* TiSn2 [I4/mcm]: DFT (PBEsol) softest optical mode frequency at q = 0 (negative if unstable) 75.55 1/cm
* VMoNbS6 [Cm, No. 8], (001)-plane biaxial strain: -1%: r²SCAN+D3(BJ) softest optical mode frequency at q = 0 (negative if unstable) 124.6 1/cm
* Zr2P2O [C2/m], -2% biaxial strain in the (100) plane: DFT (PBEsol) softest optical mode frequency at q = 0 (negative if unstable) 109.0 1/cm
* ScRhH6 [R-3m]: PET-OMat-S (machine-learned potential) softest optical mode frequency at q = 0 (negative if unstable) -132.1 1/cm
* SnZnSe2 [P63mc, No. 186], in the SnZnS2 lattice: rVV10 softest optical mode frequency at q = 0 (negative if unstable) 17.47 1/cm
* Sr3Al2O6 (tristrontium aluminate) [I4/mmm, No. 139], (001)-plane biaxial strain: +0.8%: r2SCAN meta-GGA softest optical mode frequency at q = 0 (negative if unstable) 94.09 1/cm, κl,avg (300 K) 7.973 W m⁻¹ K⁻¹, lattice contribution to the thermal conductivity normal to the c axis at room temperature 8.916 W m⁻¹ K⁻¹, c-axis component of the lattice thermal conductivity tensor at room temperature 6.088 W m⁻¹ K⁻¹, isotropic average of the lattice thermal conductivity tensor at room temperature in the absence of isotopic disorder 7.996 W m⁻¹ K⁻¹
* Nb2AlC [R-3m, No. 166], +3% biaxial strain parallel to (0001), zero out-of-plane strain: PET-MAD-S 1.6 (machine-learned potential) softest optical mode frequency at q = 0 (negative if unstable) 162.2 1/cm
* CoInSi [P21/m]: MACE-MPA-0 (machine-learned potential) softest optical mode frequency at q = 0 (negative if unstable) 83.75 1/cm
* HfZrSnSe6 [R3, No. 146]: r²SCAN+rVV10 softest optical mode frequency at q = 0 (negative if unstable) 46.28 1/cm
* CrCu8 [I4/mmm, No. 139]: r2SCAN meta-GGA softest optical mode frequency at q = 0 (negative if unstable) 131.2 1/cm
* BaHfRuAs2 [I-4m2, No. 119]: SevenNet-0 (machine-learned potential) softest optical mode frequency at q = 0 (negative if unstable) 46.61 1/cm
* Hg5STe4 [R3m]: Stillinger-Weber (force field) softest optical mode frequency at q = 0 (negative if unstable) 22.14 1/cm
* NbNiB [P-62m, No. 189]: DFT (PBEsol) softest optical mode frequency at q = 0 (negative if unstable) 160.5 1/cm
* K2AgSbO4 [I-4], -1% biaxial strain in the (001) plane: DFT (PBEsol) softest optical mode frequency at q = 0 (negative if unstable) -46.66 1/cm
* LuGaAl2Se6 [R3m, No. 160]: DFT (PBEsol) softest optical mode frequency at q = 0 (negative if unstable) 15.49 1/cm
* Ti2Zn3Ga [Pmm2, No. 25]: DFT (PBEsol) softest optical mode frequency at q = 0 (negative if unstable) 88.96 1/cm, EPC constant λ 0.467, conduction-electron mean free path at room temperature 3.158 nm